* Cu3Mg2As (space group R-3m): MS-PBEl formation enthalpy -0.2 eV per atom
* Co2MnLu2 (space group Immm): DFT (LDA) (remark: doubtful: it includes the strain energy of another functional's geometry) formation enthalpy -0.2 eV per atom